Calculated properties

Q: What does r2SCAN+rVV10 give for La6GeSe4 in Cmcm?
A: The formation energy relative to the convex hull is 68 meV per atom, the cohesive energy per atom is 5.48 eV atom⁻¹, the N(E_F) is 0.57 per eV per atom, the bare Sommerfeld coefficient is 14.9 mJ/(mol K²) and the ρ is 6.23 g/cm3.

Q: What does r²SCAN give for V8C2N in C2/m?
A: The formation energy relative to the convex hull is 66 meV per atom, the cohesive energy per atom is 5.77 eV atom⁻¹, the N(E_F) is 0.58 per eV per atom, the bare Sommerfeld coefficient is 15.1 mJ/(mol K²) and the ρ is 5.93 g/cm3.